DFT results

When triclinic Bi3SbO7 (P-1) is calculated with HSE06, the unit cell volume is 332.2 Å³ and the number of atoms in the cell is 22.